DFT results

Task: estimate the r²SCAN shifted to the HSE06 gap result for KNaLiPS4 in I-4.
Answer: refractive index perpendicular to the c axis at 589 nm 2.04 and refractive index n in the crystallographic c direction at λ = 589 nm 2.01

Q: What does r²SCAN with hybrid band edges give for the TiZnO3/GaN interface (remark: a learned potential made the glass; this method failed a lab check: barrier for electrons)?
A: The conduction band discontinuity ΔEc (positive if higher in TiZnO3) is 1.03 eV.

Task: estimate the PBEsol result for tetragonal Ge1 P4 Pb1 Zn2 in I-4, no. 82 (remark: doubtful).
Answer: me* 0.33 m_0

Task: estimate the HSE06 result for rhombohedral B2 H8 K1 Rb1 in R-3m, no. 166.
Answer: calculated bandgap energy 7.4 eV

Q: What does r²SCAN+rVV10 give for P63/mmc GaSe(0001) on P61 In2Se3(10-10)?
A: The work of separation W_sep is 0.19 J/m^2, the closest atomic contact across the interface is 3.55 Å and the interface dipole potential is -0.17 eV.

Q: What does r2SCAN give for AlH3 in Cmcm (at 300 K)?
A: The phonon frequency at which cumulative κ_lat reaches 50% of the total is 129 cm⁻¹ and the phonon frequency at which cumulative κ_lat reaches 90% of the total is 243 cm⁻¹.

Q: What does r2SCAN give for cubic Hf1 Mg1 Pt1 Ru1 in F-43m, no. 216 (remark: metallic, and in good metals electrons carry most of the heat)?
A: The carrier thermal conductivity LσT at 300 K calculated with PBEsol is 70 W m⁻¹ K⁻¹, the B/G is 1.97, the vl is 4.84 km/s, the speed of sound (transverse waves) is 2.67 km/s, the mean sound velocity vm is 2.97 km/s, the Debye temperature is 350 K and the κph,min is 0.89 W m⁻¹ K⁻¹.

Task: estimate the MACE-MPA-0 (machine-learned potential) result for hexagonal Pd5 Pt1 in P-62m, no. 189.
Answer: polycrystalline shear modulus in the Voigt-Reuss-Hill approximation 47.32 GPa, E_Hill 129.1 GPa, c11 224.8 GPa, c12 142.1 GPa, c13 103.6 GPa and c33 272.5 GPa

Q: What does r²SCAN+U give for monoclinic Ga2 Ni1 O6 Te1 in C2/c, no. 15?
A: The maximum phonon wavenumber is 782 cm⁻¹, the phonon band center is 360 cm⁻¹, the Debye temperature from the mean phonon frequency is 690 K, the widest gap in the phonon density of states is 30 cm⁻¹, the vibrational energy at 0 K is 66.9 meV per atom and the specific heat at constant volume at 298 K is 0.451 J/g·K.

Q: What does r²SCAN+rVV10 give for La2Se2S in Cmc21?
A: The NN La–S separation is 2.80 Å and the NN La–Se separation is 2.98 Å.

Task: estimate the LDA result for tetragonal Bi2 Cu1 Ti4(101) in I4/mcm, no. 140 (6.5 Å thick) (remark: doubtful: it includes the strain energy of another functional's geometry).
Answer: surface energy σ 1.6 J/m^2

Q: What does r2SCAN give for tetragonal Ba1 Ni1 P2 V1 in I-4m2, no. 119 ((110) in-plane biaxial strain of -0.8%)?
A: The magnetization M is 0.2 Bohr magnetons per atom.

Q: What does r²SCAN+rVV10 give for monoclinic P2 S6 Sb1 Tl1 in P21, no. 4?
A: The G-modulus is 10.9 GPa, the E is 27.9 GPa, the Poisson coefficient is 0.28, the crystal density is 3.98 g/cm3, the hydrostatic bulk modulus is 21.0 GPa and the universal elastic anisotropy (AU) is 1.2.

Task: estimate the r²SCAN+U result for BaCr(AsO4)2 in C2/m (at 600 K).
Answer: phonon frequency at which cumulative κ_lat reaches 50% of the total 105 cm⁻¹ and phonon frequency at which cumulative κ_lat reaches 90% of the total 447 cm⁻¹

Task: estimate the r2SCAN result for tetragonal As1 O8 Sc2 V1(101) in I-4m2, no. 119 (Sc-terminated, with 2 O, O and OAs beneath, from the bulk band edges).
Answer: surface electron affinity 3.5 eV

Task: estimate the PBEsol result for ZrSc7Sb4 in I-42m.
Answer: mean atomic volume 22 Å3/atom

Task: estimate the r²SCAN+rVV10 result for meridianiite-type MgCrO4·11H2O.
Answer: number of electrons in occupied 3d states per Cr atom 3.9, normalized first moment of the occupied Cr 3d projected density of states about the VBM -3.13 eV, number of electrons in occupied 2p states per O atom 5.0, normalized first moment of the occupied O 2p projected density of states about the VBM -2.64 eV, number of electrons in occupied 1s states per H atom 0.4 and normalized first moment of the occupied H 1s projected density of states about the VBM -6.13 eV

Q: What does r2SCAN give for hexagonal H14 Mg3 Yb4 in P-62m, no. 189?
A: The crystal density is 5.95 g/cm3.

Q: What does r2SCAN give for hexagonal Ca2 Cu1 Pd1 Sb2 in P-6m2, no. 187?
A: The ε2 at 3 eV excluding the intraband (Drude) term is 10 and the ε2 at 5 eV excluding the intraband (Drude) term is 7.0.

Task: estimate the r2SCAN result for InGa2Sn in Cmcm.
Answer: In 5s projected DOS at the Fermi level (states/eV per In atom) 0.12, In 5p projected DOS at the Fermi level (states/eV per In atom) 0.27, Ga 4s projected DOS at the Fermi level (states/eV per Ga atom) 0.11, Ga 4p projected DOS at the Fermi level (states/eV per Ga atom) 0.26, Sn 5s projected DOS at the Fermi level (states/eV per Sn atom) 0.076 and Sn 5p projected DOS at the Fermi level (states/eV per Sn atom) 0.36

Task: estimate the r2SCAN result for rhombohedral Mg1 N5 Ta2 Ti2 in R-3m, no. 166.
Answer: crystal density 9.16 g/cm3, E_hull (compound itself excluded from the hull) 41 meV per atom, cohesive energy of the solid 6.67 eV atom⁻¹ and total density of states (TDOS) at EF 0.48 per eV per atom

Q: What does r2SCAN give for hexagonal B6 Co19 Nd5 in P6/mmm, no. 191?
A: The CIELAB lightness is 80, the redness (a*) is 1, the CIE 1976 b* coordinate is 2 and the chroma C* is 3.

Task: estimate the r²SCAN+rVV10 result for monoclinic Ba1 Sr5 Te6 in C2/m, no. 12.
Answer: electron effective mass along [10−1] 0.36 m_0, electron effective mass along [101] 0.37 m_0 and me*[010] 0.37 m_0

Q: What does HSE06 give for monoclinic I5 Ir1 Sn1 in P21, no. 4?
A: The calculated bandgap energy is 2.4 eV.